First-principles data

cubic perovskite MnTlCl$_3$ was studied in r2SCAN0, where its conventional cell volume equals 126.9 Å³ and its number of atoms in the cell equals 5.

Within mBEEF, wurtzite SiC is found to have a conventional cell volume of 40.98 Å³ and a number of formula units Z of 2.

Within DFT (LDA), PtIrW$_2$ [P4/mmm] is found to have a conventional cell volume of 58.54 Å³ and a number of atoms in the cell of 4.

Within DFT-r2SCAN, ordered Ba$_{0.5}$Sr$_{0.5}$F$_2$ [P4/nmm] is found to have a conventional cell volume of 215.3 Å³ and a number of atoms in the cell of 12.

Within r2SCANh, WTi$_{15}$S$_{32}$ [R-3m] is found to have a conventional cell volume (hexagonal axes, 144 atoms) of 2812 Å³.

Within SevenNet-0 (machine-learned potential), Au [Fm-3m] is found to have a conventional cell volume (4 atoms) of 72.58 Å³.

CaBr$_2$ [Fm-3m] was studied in DFT-r2SCAN, where its conventional cell volume (Z = 4) equals 363.3 Å³.

TiTa7 [P4/mmm] was studied in DFT-HSE06, where its conventional cell volume equals 143.9 Å³ and its number of formula units Z equals 1.